Sr2In17 in R-3m by r²SCAN => colour CIELAB (L*) 92, colour CIELAB (a*) 0.00, colour CIELAB (b*) 2, colour CIELAB (C*) 2
tetragonal LaNiPtGa$_{2}$ in P4/nmm by r²SCAN => colour CIELAB (L*) 78, colour CIELAB (a*) 3, colour CIELAB (b*) 5, colour CIELAB (C*) 6
tetragonal CrNi$_{5}$Pd$_{2}$ in I4/mmm by r²SCAN => colour CIELAB (L*) 87, colour CIELAB (a*) 0.00, colour CIELAB (b*) 4, colour CIELAB (C*) 4
tetragonal BaMg$_{2}$IrZn in P4/mmm by r²SCAN => colour CIELAB (L*) 68, colour CIELAB (a*) -1, colour CIELAB (b*) -4, colour CIELAB (C*) 4
trigonal PuICl in P3m1 by r²SCAN+rVV10 => colour CIELAB (L*) 39, colour CIELAB (a*) 4, colour CIELAB (b*) -1, colour CIELAB (C*) 4
tetragonal V$_{5}$MoFe$_{4}$ in P4/mmm by r²SCAN => colour CIELAB (L*) 78, colour CIELAB (a*) 0.00, colour CIELAB (b*) 0.00, colour CIELAB (C*) 0.00
LaGe3 in R-3m by r²SCAN => colour CIELAB (L*) 83, colour CIELAB (a*) 0.00, colour CIELAB (b*) 1, colour CIELAB (C*) 1
La2YAs3 in I4/mmm by r²SCAN+rVV10 => colour CIELAB (L*) 64, colour CIELAB (a*) 3, colour CIELAB (b*) -2, colour CIELAB (C*) 3
Sn2Sb2Te5 in P-3m1 by r²SCAN+rVV10 => colour CIELAB (L*) 86, colour CIELAB (a*) 1, colour CIELAB (b*) -3, colour CIELAB (C*) 3
TiCo2Cu in Fm-3m by r²SCAN => colour CIELAB (L*) 77, colour CIELAB (a*) -1, colour CIELAB (b*) -2, colour CIELAB (C*) 2
monoclinic Mg$_{2}$PtGe$_{2}$ in C2/m by r²SCAN => colour CIELAB (L*) 76, colour CIELAB (a*) 1, colour CIELAB (b*) -2, colour CIELAB (C*) 2
cubic HfCo$_{4}$Ir in F$\bar{4}$3m by r²SCAN => colour CIELAB (L*) 78, colour CIELAB (a*) 6, colour CIELAB (b*) -2, colour CIELAB (C*) 6